Computed values

PET-OMat-S (machine-learned potential) gives Hf3MoC3N [Amm2, #38] a unit cell volume of 188.1 Å³ and a number of atoms in the cell of 16.